DFT results

formula; space group; functional; result
IrReTi₂; Fm3̄m; DFT-r2SCAN; "cell volume 237.0 Å³; number of atoms in the cell 16; volume per atom 14.81 Å³"
Ga₂SbSe; R3̄m; DFT-r2SCAN; "unit cell volume (hexagonal axes) 265.1 Å³; number of atoms in the cell 12; volume per atom 22.09 Å³"
CuZnN; F-43m; DFT-PBEsol; conventional cell volume (12 atoms) 128.5 Å³
AgCa₂CuS₄; C2/m; DFT-HSE06; unit cell volume (Z = 2) 339.4 Å³
S₂TeZn₃; P3m1; DFT-r2SCAN; "conventional cell volume (Z = 1) 134.5 Å³; volume per atom 22.42 Å³"
Mg₆S₅Se; R3; MACE-MPA-0 (machine-learned potential); "volume of the unit cell (hexagonal axes) 859.5 Å³; number of atoms in the cell 36; volume per atom 23.88 Å³"
chalcopyrite ZnSnAs2; I-42d; optB88-vdW; "cell volume V 417.6 Å³; number of formula units Z 4; volume per atom 26.10 Å³"
triclinic CuO₄W; P1̄; optB86b-vdW; "unit cell volume 134.6 Å³; number of atoms in the cell 12"